compound  symmetry  case  theory  remark  result
Ca3Cd3PdO8  R-3m  -  DFT (r2SCAN)  -  hole eff. mass (ab plane) 1.4 m_0; hole effective mass along [001] 1.9 m_0
PbInI3  R-3  -  r2SCAN+rVV10  -  number of electrons in occupied 6s states per Pb atom 2.0; lead 6s band centre (filled states only, valence band top at zero) -7.84 eV; number of electrons in occupied 6p states per Pb atom 1.6; number of electrons in occupied 5s states per In atom 1.9; indium 5s band centre (filled states only, valence band top at zero) -3.15 eV; number of electrons in occupied 5p states per In atom 1.0
YCuSe2  R-3m  -  DFT-PBEsol  without LO-TO splitting  maximum zone-center phonon frequency (no LO-TO splitting) 326 cm-1
Ag3NpS4  P2/c  -  DFT (r2SCAN)  -  orbital-resolved DOS at E_F for Ag 4d (eV⁻¹ per Ag atom) 0.26; orbital-resolved DOS at E_F for Np 6d (eV⁻¹ per Np atom) 0.054; orbital-resolved DOS at E_F for Np 5f (eV⁻¹ per Np atom) 0.50; orbital-resolved DOS at E_F for S 3p (eV⁻¹ per S atom) 0.50
SbOBr  P4/nmm  -  r2SCAN+D3(BJ)  -  computed VBM–CBM gap 1.77 eV
CuMn4GaSe8  F-43m  -  DFT (r2SCAN)  -  magnetic moment per atom 1.14 Bohr magnetons per atom
Na3USn2Se6  C2/m  -  r2SCAN+rVV10  -  energy separation to the next valence band of the same spin 0.01 eV
MnCoAl2  P4/mmm  -  DFT (r2SCAN)  -  volume 12.4 A^3/atom
Ga5P3Te2S  Pmm2  at 300 K  DFT (r2SCAN)  -  κ_L,a 18 W/mK; lattice thermal conductivity along the b axis 11 W/mK; κ_ph ∥ c 9.1 W/mK
Ba2Zn3In5  Ibam  -  DFT (r2SCAN)  -  shear elastic modulus 27.4 GPa; modulus of elasticity in tension 68.5 GPa; Poisson coefficient 0.25; density 6.56 g cm⁻³; bulk modulus 45.3 GPa; Ranganathan–Ostoja-Starzewski anisotropy index 0.26
Sc2Fe2CP2  C2/m  -  DFT (r2SCAN)  -  Bader volume averaged over Sc sites 10.3 Å^3; Bader volume averaged over Fe sites 10.9 Å^3; Bader volume averaged over C sites 12.4 Å^3; Bader volume averaged over P sites 18.5 Å^3
LaZn3Ga3  P2_1/m  -  DFT (r2SCAN)  -  orbital-resolved DOS at E_F for La 5d (eV⁻¹ per La atom) 0.45; orbital-resolved DOS at E_F for La 4f (eV⁻¹ per La atom) 0.11; orbital-resolved DOS at E_F for Zn 3d (eV⁻¹ per Zn atom) 0.010; orbital-resolved DOS at E_F for Ga 4s (eV⁻¹ per Ga atom) 0.040; orbital-resolved DOS at E_F for Ga 4p (eV⁻¹ per Ga atom) 0.29
Hf2Al3Si2  C2/m  -  DFT (r2SCAN)  -  Si–Si nearest-neighbor distance 2.34 Å; NN Al–Si separation 2.52 Å; NN Hf–Si separation 2.68 Å
CuCrHfS4  Imma  at T = 300 K  DFT (r2SCAN)  -  median mean free path of heat-carrying phonons 130 nm; median velocity of the phonons responsible for heat conduction 2.5 km/s; median heat-carrier lifetime 48 ps
YFe2B2  I4/mmm  -  DFT (r2SCAN)  -  bulk modulus B_0 142 GPa
cubic AuZn(100)/rhombohedral Sb2Te2Se(0001)  -  -  r2SCAN+rVV10  -  minimum atom–atom distance between film and substrate 2.71 Å; interfacial dipole 0.246 eV